First-principles data

Crystal; Symmetry; Theory; Result
KNbBr6; F-43m; r2SCAN+rVV10; "electron DOS effective mass 6.1 m_0; effective DOS Nc (T = 300 K) 3.8e+20 per cm³; energy of the next conduction band above the lowest one 0.00 eV; effective mass of a hole (m*h) 1.5 m_0; density of states effective mass of holes 6.5 m_0; VB effective density of states at 300 K 4.2e+20 per cm³"
CsEu(CO3)2; C2/c; r²SCAN; "electron DOS effective mass 3.7 m_0; effective DOS Nc (T = 300 K) 1.8e+20 per cm³; splitting between the lowest CB and the next like-spin CB 0.00 eV; energy separation to the opposite-spin conduction band minimum 4.12 eV; effective mass of a hole (m*h) 4.6 m_0; density of states effective mass of holes 3.1 m_0"